Calculated properties

Within r²SCAN+U, a neutral W vacancy defect (Vac(W)) in BiWO₂ (space group R3̄m) (W-rich) is found to have an unrelaxed E_form of 3.87 eV and a change in net magnetic moment of 2.9 μ_B.
Within DFT (r2SCAN), a neutral B vacancy defect (Vac(B)) in MgSn(BO₃)₂ (space group R3̄) (B-rich) is found to have an unrelaxed E_form of 11.29 eV and a change in net magnetic moment of 1 μ_B.
A neutral In vacancy in Pd2MnIn (space group Fm-3m) (In-rich) was studied in DFT (r2SCAN), where its unrelaxed E_form equals 2.58 eV and its change in net magnetic moment equals 0.7 μ_B.
Within DFT (r2SCAN), a neutral Ba vacancy defect (Vac(Ba)) in BaAg (space group Pnma) (Ba-rich) is found to have an unrelaxed E_form of 1.85 eV and a change in net magnetic moment of 0.0 μ_B.
Within DFT (r2SCAN), a neutral Nb vacancy defect (Vac(Nb)) in Nb₃Si (space group I4̄) (site 8g at 0.01 0.14 0.24, Nb-rich) is found to have an unrelaxed E_form of 3.17 eV and a change in net magnetic moment of 0.0 μ_B.
A neutral In vacancy in TaPt9In2 (space group P4/mmm) (In-rich) was studied in DFT (r2SCAN), where its unrelaxed E_form equals 3.07 eV.
A neutral Cd vacancy defect (Vac(Cd)) in MgCd₂O₃ (space group Cmc2₁) (Cd-rich) was studied in DFT (r2SCAN), where its unrelaxed E_form equals 6.28 eV and its change in net magnetic moment equals 2 μ_B.
Within DFT (r2SCAN), a neutral O vacancy in Cu3InO6 (space group Cmmm) (site 8p at 0.19 0.13 0, O-rich) is found to have an unrelaxed E_form of 1.87 eV and a change in net magnetic moment of 0.0 μ_B.
Within DFT (r2SCAN), a neutral Gd vacancy in M-type GdTaO4 (space group C2/c) (Gd-rich) is found to have an unrelaxed E_form of 16.71 eV and a change in net magnetic moment of 6 μ_B.
Within DFT (r2SCAN), a neutral La vacancy in LaNiSi2 (space group Cmcm) (La-rich) is found to have an unrelaxed E_form of 5.13 eV and a change in net magnetic moment of 0.0 μ_B.
Within DFT (r2SCAN), a neutral Ir vacancy in A15 V3Ir (space group Pm-3n) (Ir-rich) is found to have an unrelaxed E_form of 5.81 eV and a change in net magnetic moment of 0.0 μ_B.
A neutral Gd vacancy defect (Vac(Gd)) in Gd₆IrO₁₂ (space group R3̄) (Gd-rich) was studied in DFT (r2SCAN), where its unrelaxed E_form equals 14.48 eV and its change in net magnetic moment equals 6 μ_B.